First-principles data

crystal & space group & method & main peak of electron energy loss by TDDFT [eV] \\
\hline
RbAlS8 & I-4, #82 & time-dependent LDA & 19.1 \\
MgHCl & P4/nmm & time-dependent LDA & 18.8 \\
CsPCl6 & R-3m, #166 & time-dependent LDA & 22.6 \\
LiCl & P63mc & time-dependent LDA & 20.5 \\
Mn2OF2 & Cc & time-dependent LDA & 23.2 \\
PtB & P-3m1 & time-dependent LDA & 29.5 \\
Ir5PtBe4 & P4/mmm, #123 & time-dependent r2SCAN & 29.2 \\
CsLiS & P4/nmm, #129 & time-dependent LDA & 20.8 \\
RaBe2S3 & Cmcm, #63 & time-dependent LDA & 22.1 \\
UBe16C9 & R-3m, #166 & time-dependent r2SCAN & 22.6 \\
zinc blende MgS & - & time-dependent LDA & 16.0 \\
Li2MgSiS4 & I-42m & time-dependent LDA & 17.8 \\
Ba2EuS7 & C2 & time-dependent LDA & 22.7 \\
Li2ThCl6 & P-31m & time-dependent LDA & 23.0 \\
MgGeO3 & R3c, #161 & time-dependent r2SCAN & 24.3 \\
K2CrCl6 & I4/mmm, #139 & time-dependent LDA & 23.5 \\
CsI3 & Pnma & time-dependent r2SCAN & 18.3 \\
RbEuCl3 & Pm-3m, #221 & time-dependent LDA & 21.2 \\
CsBCl4 & I41/amd, #141 & time-dependent LDA & 21.8 \\